TiTa3Cr8 (P3m1, trigonal) by r²SCAN -> plasma energy 2.99 eV, rms Fermi velocity ⟨v_F²⟩^(1/2) 2.66 ×10⁵ m/s, ρ0 × λ 15.9 ×10⁻¹⁶ Ω m², minimum plasma frequency 2.95 eV, Drude plasma energy (maximum over directions) 3.01 eV, product of bulk resistivity and mean free path (ρ0λ) along the optimal axis 13.7 ×10⁻¹⁶ Ω m²